Simulation summary

| crystal | symmetry | functional | remark | result |
|---|---|---|---|---|
| lithium zinc phosphide (LiZnP) | F-43m, #216 | DFT-PBEsol | - | volume of the unit cell 182.7 Å³; number of atoms in the cell 12 |
| LuCBr | C2/m, #12 | r2SCAN+rVV10 | - | volume of the unit cell (12 atoms) 240.1 Å³; volume per atom 20.01 Å³ |
| SnGeI4F4 | Cmmm, #65 | r2SCAN+rVV10 | - | volume of the unit cell 537.2 Å³; number of formula units Z 2 |
| RbAlAsH | P3m1, #156 | DFT-HSE06 | - | volume of the unit cell 92.39 Å³; number of atoms in the cell 4; volume per atom 23.10 Å³ |
| InGa2Sb3 | P3m1 | PET-OMAD-S (machine-learned potential) | - | volume of the unit cell (Z = 1) 183.1 Å³ |
| YAlPAs | R3m | PET-OMAD-S (machine-learned potential) | - | volume of the unit cell (hexagonal axes) 318.3 Å³; number of atoms in the cell 12; volume per atom 26.52 Å³ |
| CoReO4I | R3m, #160 | DFT-r2SCAN | - | volume of the unit cell (hexagonal axes) 488.7 Å³; number of atoms in the cell 21 |
| cesium lutetium selenide (CsLuSe2) | P6_3/mmc, #194 | HSEsol | - | volume of the unit cell 241.9 Å³; number of atoms in the cell 8 |
| lead iodide (PbI2) | Pnma, #62 | DFT (LDA) | - | volume of the unit cell 421.3 Å³; number of formula units Z 4; volume per atom 35.10 Å³ |
| indium tantalum oxide (InTaO4) | Cmmm, #65 | PET-OMat-S (machine-learned potential) | - | volume of the unit cell (12 atoms) 153.7 Å³ |
| PbSnAs2 | R3m | r2SCAN+D3(BJ) | - | volume of the unit cell (hexagonal axes, Z = 3) 403.7 Å³ |
| CsKRb2Mg4Bi4 | I4mm, #107 | AM05 | - | volume of the unit cell 870.9 Å³; number of atoms in the cell 24 |
| SrCaNI | P-3m1, #164 | DFT-PBEsol | - | volume of the unit cell (8 atoms) 191.6 Å³ |
| Zr2SSe3 | P-3m1 | GFN1-xTB (tight binding) | doubtful: it relaxed to a cell whose proportions differ from the given one's by over 8% | volume of the unit cell (12 atoms) 285.5 Å³ |
| gold zinc germanide (Au4Zn4Ge) | I4/mmm, #139 | MACE-MPA-0 (machine-learned potential) | - | volume of the unit cell (18 atoms) 300.6 Å³ |
| magnesium manganese oxide (MgMn2O4) | Cc, #9 | r2SCAN+U | - | volume of the unit cell (56 atoms) 600.9 Å³ |